Ni2CuZn (I4/mmm); r2SCAN; volume of the unit cell 89.68 Å³; number of formula units Z 2
Mn2FeGa (P4/mmm); PBEsol; volume of the unit cell 46.34 Å³; number of formula units Z 1
Ba2CaOsO6 (I4/m); r2SCAN (remark: not the ground state); volume of the unit cell 294.8 Å³; number of formula units Z 2; volume per atom 14.74 Å³
CoRuAg (I4mm); r2SCAN; volume of the unit cell (6 atoms) 84.28 Å³
cubic zirconium trialuminide; r2SCAN; volume of the unit cell 68.17 Å³; number of atoms in the cell 4; volume per atom 17.04 Å³
Ni6Cu4AlGa (C2/m); HSE06; volume of the unit cell 271.1 Å³; number of atoms in the cell 24
InAl3P2Sb2 (C2); r2SCAN; volume of the unit cell 412.6 Å³; number of atoms in the cell 16
Cs2RbInCl6 (Fm-3m); r2SCAN+rVV10; volume of the unit cell 1358 Å³; number of formula units Z 4
K2HgSiSSe3 (Cm); PBEsol; volume of the unit cell 445.7 Å³; number of formula units Z 2
Al4GeO8 (C2/m); PBEsol; volume of the unit cell (Z = 2) 259.9 Å³
BaAg2SnSe4 (Ama2); r2SCAN; volume of the unit cell (32 atoms) 937.6 Å³
Na2PrIO6 (P21/c); r2SCAN; volume of the unit cell 267.4 Å³; number of formula units Z 2; volume per atom 13.37 Å³
LuHfNbO6 (Cc); HSE06; volume of the unit cell 436.0 Å³; number of formula units Z 4; volume per atom 12.11 Å³
half-Heusler TiNiSn (F-43m); PET-OMAD-S (machine-learned potential); volume of the unit cell (Z = 4) 202.2 Å³
PaRuGa2 (P21/m); r2SCAN; volume of the unit cell (Z = 2) 144.9 Å³; volume per atom 18.11 Å³
Y6Hf12Ga4N9 (P-1); r2SCAN; volume of the unit cell 1014 Å³; number of atoms in the cell 62
VAg3 (Pm-3m); r2SCAN; volume of the unit cell 69.27 Å³; number of atoms in the cell 4
Li2MoO3(TeO3) (P21/c); HSE06; volume of the unit cell 489.6 Å³; number of formula units Z 4
CuSi2O5 (Cmc21); r2SCAN+D4; volume of the unit cell 419.2 Å³; number of formula units Z 4; volume per atom 13.10 Å³
C3H12InN (R3m); HSE06+D3; volume of the unit cell (hexagonal axes) 533.1 Å³; number of formula units Z 3
Ni (Fm-3m); PBE; volume of the unit cell (4 atoms) 43.23 Å³
Cu2AuAl (Fm-3m); r2SCAN; volume of the unit cell (16 atoms) 219.5 Å³
MnFePt2Ni4 (Pmm2); PET-OMat-S (machine-learned potential); volume of the unit cell 100.3 Å³; number of atoms in the cell 8
Na4GaI5 (C2/m); HSE06; volume of the unit cell (Z = 2) 696.6 Å³